Computed values

rutile OsO$_2$ | PET-OMat-S (machine-learned potential) | unit-cell volume (6 atoms) 65.72 Å³
triclinic Ca$_2$ZnF$_8$ (P$\bar{1}$, no. 2) | DFT-r2SCAN | unit-cell volume (11 atoms) 146.3 Å³
Sn5Sb6 (R-3m) | DFT-r2SCAN | unit-cell volume (hexagonal axes, 33 atoms) 976.8 Å³
orthorhombic BaPbTi$_2$O$_6$ (Amm2, no. 38) | revTPSS | unit-cell volume 254.5 Å³ | number of formula units Z 2 | volume per atom 12.72 Å³